DFT results

r²SCAN+rVV10 predicts that 2L-VSiTe₃ has a normal stiffness of 45.8 GPa/nm, a shear stiffness of 15.3 GPa/nm and a gap between the layers' outermost nuclei of 3.42 Å.
r²SCAN+rVV10 gives bilayer TaNiTe5 a normal stiffness of 58.1 GPa/nm, a shear stiffness of 11.7 GPa/nm and a gap between the layers' outermost nuclei of 2.26 Å.